Computed values

Q: What does PBEsol give for palladium at the gold position in BiAuLa (space group P63/mmc) (1 in 12)?
A: The ΔE_sub is -0.11 eV.

Task: estimate the r2SCAN result for InGa2N3 (space group Cmc21).
Answer: elastic constant C44 81.9 GPa, elastic constant C55 78.9 GPa and elastic constant C66 89.5 GPa

Task: estimate the r2SCAN result for Ag3Ba (space group Pmmn).
Answer: visible transmittance T_vis at a film thickness of 10 nm 43 %, energy width ΔE of the hyperbolic window 0.00 eV and average imaginary part of the interband relative permittivity (800–2500 nm) 28

Task: estimate the r2SCAN+rVV10 result for hexagonal WSe2(0001) on a cubic CdSe(111)A substrate.
Answer: ideal work of separation (W_sep) 0.334 J/m2, d_min (film–substrate) 3.25 Å and interfacial dipole shift -0.244 eV

Task: estimate the MN15-L result for carbon at the boron position in AlBAs2 (space group P-4m2) (1 in 8) (remark: doubtful: the moment doesn't fit the electron count, so bands are partly filled on this k-mesh).
Answer: net spin magnetisation per cell 0.556 μB and largest local spin magnetic moment μ_spin 0.030 μB

Q: What does r2SCAN+rVV10 give for Sc6PtI10 (space group P-1)?
A: The formation energy from the elements is -1.34 eV atom⁻¹.

Q: What does r2SCAN+rVV10 give for MnLaAsO6 (space group P312)?
A: The directional harmonic mean hole mass ⟨1/mh*⟩⁻¹ is 2.321 m₀ and the largest local spin magnetic moment μ_spin is 2.609 μB.

Task: estimate the r2SCAN result for ZnAu6Pt (space group I4/mmm).
Answer: mean net atomic charge of Pt from Bader analysis -0.33 e, mean net atomic charge of Au from Bader analysis -0.08 e and mean net atomic charge of Zn from Bader analysis 0.79 e

Q: What does r2SCAN give for Ca2Na2N (space group R-3m)?
A: The bulk modulus B is 20 GPa.

Q: What does r2SCAN+rVV10 give for Al5AgSe8 (space group P-42m)?
A: The formation energy from the elements is -0.90 eV atom⁻¹.

Task: estimate the LDA (VWN) result for Fe2Mn (space group Fmmm) (-0.8% biaxial strain in the (001) plane).
Answer: D(E) averaged from about 0.2 eV below to about 0.2 eV above EF 1.245 states/eV per atom, Fermi velocity averaged over the Fermi surface 3.078 10⁵ m/s, spin polarization near the Fermi level 35.36 % and largest local spin magnetic moment μ_spin 2.001 μB

Task: estimate the r2SCAN result for V3C2 (space group Cmcm).
Answer: Im ε_inter at ħω = 3 eV 17 and Im ε_inter at ħω = 5 eV 10

Q: What does r2SCAN give for Cs3B6H12S4Br (space group P63mc)?
A: The principal EFG component Vzz at the Cs site is 3.28 ×10²¹ V/m², the Cs quadrupolar asymmetry parameter ηQ is 0.77, the magnitude of e²qQ/h at the Cs site is 0.272 MHz, the highest pure quadrupole resonance frequency of cesium is 0.055 MHz, the principal EFG component Vzz at the Br site is -0.46 ×10²¹ V/m² and the Br quadrupolar asymmetry parameter ηQ is 0.00.

Q: What does r2SCAN give for Rh3PdPt4 (space group I4/mmm)?
A: The (ρλ)_max (worst transport axis) is 7.35 ×10⁻¹⁶ Ω m² and the spin polarisation of the current is -4 %.

Task: estimate the EAM (force field) result for AlZr2 (space group I4/mcm) (remark: doubtful: it relaxed to a cell whose proportions differ from the given one's by over 8%).
Answer: lowest zone-centre optic mode frequency (negative when imaginary) 74.34 cm-1

Task: estimate the HSE06 result for Sc5Gd3O12 (space group Ia-3d).
Answer: calculated lowest direct bandgap 5.57 eV

Q: What does r2SCAN+rVV10 give for InHoBa3S6 (space group R-3c)?
A: The energy separation between the two highest valence bands is 0.00 eV.

Q: What does HSEsol give for ZrCuNS (space group R-3m)?
A: The calculated energy gap is 0.51 eV.

Task: estimate the r2SCAN+rVV10 result for InCd2AgS4 (space group I-42m).
Answer: specific heat c at T = 300 K 0.321 J g⁻¹ K⁻¹

Task: estimate the r2SCAN+D3(BJ) result for F (space group R-3m) (at 1.5 GPa) (remark: doubtful).
Answer: volume 12.6 A^3/atom

Q: What does HSE06 give for cadmium at the silver position in AgBaTeF (space group P4/nmm) (25% Cd)?
A: The calculated gap between the highest occupied and lowest unoccupied levels is 0.000 eV.

Task: estimate the a dielectric-dependent hybrid + spin-orbit coupling result for a KNbO3/Pb0.5Ba0.5SnO3 heterostructure on a (001) PrScO3 substrate.
Answer: valence band offset of KNbO3 with respect to Pb0.5Ba0.5SnO3 0.088 eV, calculated Eg(KNbO3) 2.821 eV and calculated Eg(Ba0.5Pb0.5SnO3) 3.124 eV

Q: What does r2SCAN give for Sr2NiTaO6 (space group I4/m)?
A: The lattice parameter a is 5.526 Å and the cell parameter along the c axis is 7.854 Å.

Task: estimate the Boltzmann equation in r2SCAN+rVV10 result for AgSbTe (space group Pnma) (temperature: 300) (remark: without scattering by electrons).
Answer: direction-averaged lattice contribution to the thermal conductivity at 300 K from Boltzmann transport theory at the r2SCAN level 1.02 W/mK, smallest principal value of the lattice thermal conductivity tensor at 300 K from r²SCAN with van der Waals interactions 0.77 W/mK and κL,max/κL,min at 300 K (r2SCAN, BTE) 1.80